Calculated properties

* cubic GaPdFeTi (F-43m): DFT (r2SCAN) unit cell volume (16 atoms) 222.4 Å³
* cubic Ir2RuGe (Fm-3m): PET-OMat-S (machine-learned potential) unit cell volume (16 atoms) 238.8 Å³
* NiPd (R-3m): SevenNet-0 (machine-learned potential) unit cell volume (hexagonal axes) 80.65 Å³, number of formula units Z 3, volume per atom 13.44 Å³
* tetragonal V2BaNaO6 (P4/mmm): PBE+U unit cell volume (10 atoms) 117.3 Å³, volume per atom 11.73 Å³
* CoPtNi (I4mm): EAM (force field) unit cell volume (6 atoms) 72.14 Å³, volume per atom 12.02 Å³
* Zr3Cr2N5 (C2/m): DFT (PBEsol) unit cell volume (Z = 2) 209.6 Å³
* orthorhombic Hf4ScSr23O32 (Cmmm): r2SCAN0 unit cell volume 2026 Å³, number of atoms in the cell 120
* CdMgBr2I2 (Pmm2): DFT-LDA unit cell volume (6 atoms) 203.6 Å³
* monoclinic Ni2K3SbO6 (C2/m): r2SCAN+U unit cell volume 307.0 Å³, number of atoms in the cell 24
* cubic Ru3CoSi8 (Pm-3m): DFT-LDA unit cell volume (12 atoms) 167.7 Å³
* orthorhombic Mn2LiNaF7 (Imm2): PBE+U unit cell volume 620.8 Å³, number of atoms in the cell 44
* rhombohedral Cd6MgS7 (R3m): hybrid DFT (HSE06) unit cell volume (hexagonal axes) 1055 Å³, number of atoms in the cell 42